{"compound": "AuScSi", "space_group": "No. 216", "method": "r²SCAN", "magnetic moment per formula unit [μB]": 0.00}
{"compound": "V3FeAg2O10", "space_group": "No. 6", "method": "r²SCAN", "remark": "another spin order may be lower", "magnetic moment per formula unit [μB]": 4.99}
{"compound": "BiSr2I", "space_group": "No. 166", "method": "GGA-PBE", "magnetic moment per formula unit [μB]": 0.00}
{"compound": "Co3S4", "space_group": "Fd-3m", "method": "BEEF-vdW", "remark": "in its own antiferromagnetic order", "magnetic moment per formula unit [μB]": 0.00}
{"compound": "Ga2CuAsSe2", "space_group": "No. 119", "method": "r2SCAN+rVV10", "magnetic moment per formula unit [μB]": 0.00}
{"compound": "PbAs3", "space_group": "No. 166", "method": "r2SCAN+rVV10", "magnetic moment per formula unit [μB]": 0.00}
{"compound": "Na2PtS2", "space_group": "Cmc21", "method": "r2SCAN+rVV10", "magnetic moment per formula unit [μB]": 0.00}
{"compound": "In2Ni4Co2BC", "space_group": "No. 139", "method": "SOGGA11", "remark": "another spin order may be lower", "magnetic moment per formula unit [μB]": 1.32}
{"compound": "PtCr6W", "space_group": "No. 200", "method": "r²SCAN", "magnetic moment per formula unit [μB]": 0.00}
{"compound": "TiCu3Cl6", "space_group": "No. 157", "method": "r2SCAN+U+rVV10", "magnetic moment per formula unit [μB]": 0.00}
{"compound": "NdOI", "space_group": "No. 129", "method": "rVV10", "remark": "other calculations of this phase find no net moment", "magnetic moment per formula unit [μB]": 3.0}
{"compound": "ThFeN2", "space_group": "No. 123", "method": "r²SCAN", "magnetic moment per formula unit [μB]": 2.70}
{"compound": "Au4Mn3O8", "space_group": "No. 10", "method": "r2SCAN+U", "remark": "the magnetic order is undecided", "magnetic moment per formula unit [μB]": 0.00}
{"compound": "SnMgNa2", "space_group": "No. 194", "method": "r2SCAN+rVV10", "magnetic moment per formula unit [μB]": 0.00}
{"compound": "MgBaO2", "space_group": "No. 166", "method": "r²SCAN", "magnetic moment per formula unit [μB]": 0.00}
{"compound": "NiMnTlF6", "space_group": "No. 74", "method": "PBE+U", "remark": "another spin order may be lower", "magnetic moment per formula unit [μB]": 2.00}